Calculated properties

Ba2Cu2ThS5 (C2/m) by r2SCAN -> calculated least direct gap with spin-orbit coupling 1.23 eV
tetragonal BaRhIrSn2 (I-4m2, tetragonal), strontium replacing barium, 1 in 5 by PBEsol -> substitution energy 0.0 eV
C26H20CoN10S2 (C2/m) by HSE06 -> calculated least direct gap 3.62 eV
tetragonal CuAl3P2Se2 (P-4m2, tetragonal) by r2SCAN -> largest longitudinal e 0.03 C/m², largest longitudinal d 0.3 pC/N, largest shear d 0.8 pC/N, size of hydrostatic d 0.0 pC/N, largest longitudinal g 3.3 mV m/N, largest thickness coupling k2 0.0 %
CrSbTe4 (C2/m) by r2SCAN+rVV10 -> mean Bader basin volume (Cr) 12.4 Å³, mean Bader basin volume (Sb) 24.2 Å³, mean Bader basin volume (Te) 34.1 Å³
Ta3NbW4 (Pmmm) by r2SCAN -> nearest neighbours (Nb–W) 2.79 Å, nearest neighbours (Ta–W) 2.79 Å
RbAg2FeF8 (P-1) by r2SCAN+U -> nearest neighbours (Fe–F) 1.93 Å, nearest neighbours (Ag–F) 2.00 Å, nearest neighbours (Rb–F) 2.67 Å
monolayer MoSSe (Se side down) on Cu(110) by r2SCAN+rVV10 with HSE06 band edges (remark: this method failed a lab check: a barrier's change between two contacts, against spectra) -> electron barrier 0.701 eV, hole barrier 1.25 eV
elemental bismuth-II by r2SCAN+rVV10 -> elastic constant (C44) 5.2 GPa, elastic constant (C55) 14.4 GPa, elastic constant (C66) 6.4 GPa, elastic constant (C15) 8.7 GPa, elastic constant (C25) -10.7 GPa, elastic constant (C35) -22.6 GPa
In-Ga-Si-O glass (cation ratio In:Ga:Si = 71:19:10) by r2SCAN+rVV10 (remark: a learned potential made the glass) -> density 6.22 g/cm³
hexagonal Ag3Cu (P63/mmc, hexagonal) by PBEsol -> resistivity at 300 K 3 μΩ cm
BaSrCuO3 (Immm, orthorhombic), configurationally random alloy by r2SCAN -> volume 16 Å³/atom
trigonal Bi2Mg4O9 (P-3c1, trigonal), native oxygen interstitial, in equilibrium with the phases into which the crystal would decompose by r2SCAN with HSE06 band edges -> formation energy with Fermi level at valence band top (charge 0) 2.08 eV, formation energy with Fermi level at valence band top (charge -1) 5.39 eV, formation energy with Fermi level at valence band top (charge -2) 8.43 eV
C2H9N4O4Sb (Cc) by SevenNet-0+D3(BJ) (machine-learned potential) -> bulk modulus 18 GPa
SnSe (I4/m), at 300 K by r2SCAN+rVV10 -> frequency below which heat is carried (50%) 26 cm-1, frequency below which heat is carried (90%) 75 cm-1
tetragonal Ni3Cu (I4/mmm, tetragonal) by r2SCAN + spin-orbit coupling -> spin magnetisation 0.48 T
cubic Ti2Ru6B (Fm-3m, cubic) by r2SCAN -> formation energy -0.3 eV/atom
cubic Ag3HfF8 (Pm-3m, cubic) by r2SCAN -> sizes of spin moments (with spin-orbit coupling, Ag) 0.23 μB, net spin moment (with spin-orbit coupling) 0.91 μB per formula unit
YbFe2Ge2 (I4/mmm), (101) surface, ending in half a plane of Yb over Fe by r2SCAN -> tensile surface stress averaged over directions 0.0 N/m
Ra(OH)Br·2H2O (P4/nmm) by r2SCAN+rVV10 -> energy above hull 0.0 meV/atom, cohesive energy 3.88 eV/atom, density 4.73 g/cm³, formation energy with spin-orbit coupling -1.538 eV/atom
tetragonal ordered NbW0.25Mo0.75 (I4/mmm, tetragonal), I4/mmm order with 42% unlike pairs by OFR2 -> density of states within about 0.4 eV of the Fermi level 0.720 states/eV per atom
tetragonal ordered In0.5Al0.5N (I-42d, tetragonal), at 300 K by r2SCAN -> frequency below which heat is carried (50%) 70 cm-1, frequency below which heat is carried (90%) 133 cm-1
rhombohedral Au3In3Sb (R-3, rhombohedral) by r2SCAN -> resistivity times mean free path along worst axis 18.8 ×10⁻¹⁶ Ω m²
NbGa (Cmmm) by LDA -> density of states within about 0.2 eV of the Fermi level 0.450 states/eV per atom, mean Fermi velocity 5.414 10⁵ m/s, Drude plasma energy (mean over directions) 5.489 eV, resistivity times mean free path, ρλ (mean over directions) 10.74 10⁻¹⁶ Ω m²